Computed values

La2AuAl6Si4 (R-3m) | r2SCAN | energy above hull: 0.0 meV/atom | cohesive energy: 4.44 eV/atom | states at Fermi level: 0.27 per eV per atom | unenhanced Sommerfeld coefficient: 8.2 mJ/(mol K²) | density: 4.57 g/cm³ | formation energy with spin-orbit coupling: -0.485 eV/atom